DFT results

Compound & Space group & Functional & Result \\
\hline
Y$_{3}$ScAs$_{4}$ & #13 & r2SCAN & states at the Fermi level per eV per atom of its element (Y 4d) 0.088; states at the Fermi level per eV per atom of its element (Sc 3d) 0.087; states at the Fermi level per eV per atom of its element (As 4s) 0.00; states at the Fermi level per eV per atom of its element (As 4p) 0.068 \\
Ca$_{2}$Pt$_{4}$AgSn$_{3}$ & #115 & r2SCAN & states at the Fermi level per eV per atom of its element (Ca 3d) 0.32; states at the Fermi level per eV per atom of its element (Pt 5d) 0.45; states at the Fermi level per eV per atom of its element (Ag 4d) 0.067; states at the Fermi level per eV per atom of its element (Sn 5s) 0.054; states at the Fermi level per eV per atom of its element (Sn 5p) 0.58 \\